Calculated properties

Crystal & Space group & Functional & Result \\
\hline
Ti5Te4 & I4/m & DFT-r2SCAN & cell volume (18 atoms) 417.1 Å³; volume per atom 23.17 Å³ \\
AuNaICl & R3m & WC & cell volume (hexagonal axes, 12 atoms) 417.8 Å³ \\
NbGeSb & I4/mmm & DFT-r2SCAN & unit cell volume (12 atoms) 231.4 Å³; volume per atom 19.28 Å³ \\
Ga5AlP4Bi2 & Pmm2 & DFT-PBEsol & unit-cell volume 281.7 Å³; number of formula units Z 1 \\
Al2CuAu4Mg & R-3m & DFT-PBEsol & unit-cell volume (hexagonal axes, 24 atoms) 375.7 Å³; volume per atom 15.65 Å³ \\
In4NP3 & R3m & HSEsol & cell volume V (hexagonal axes) 537.3 Å³; number of atoms in the cell 24 \\
OsHfSi & F-43m & DFT-r2SCAN & unit cell volume (Z = 4) 221.2 Å³; volume per atom 18.43 Å³ \\
RuLa5Se4 & I4/m & DFT-PBEsol & conventional cell volume (Z = 2) 544.8 Å³; volume per atom 27.24 Å³ \\
Au4Mg2Pr & I4/mmm & DFT-r2SCAN & cell volume V (14 atoms) 279.4 Å³; volume per atom 19.96 Å³ \\
WMoTa2S8 & Pmm2 & DFT (LDA) & unit cell volume 210.9 Å³; number of atoms in the cell 12 \\
PtY2Si & P2_1/m & DFT-r2SCAN & unit-cell volume (8 atoms) 180.1 Å³ \\
Si2GeSn & Cm & DFT-r2SCAN & unit cell volume (16 atoms) 385.1 Å³ \\
half-Heusler GaLiSi & - & MS2 & cell volume 203.5 Å³; number of atoms in the cell 12 \\
zinc blende SiGe & F-43m & DFT-PBEsol & unit-cell volume 171.6 Å³; number of formula units Z 4 \\
ZrLa2O5 & Pnma & DFT-HSE06 & unit cell volume 497.6 Å³; number of atoms in the cell 32 \\
calomel (HgCl) & - & AM05 & unit cell volume 238.8 Å³; number of atoms in the cell 8 \\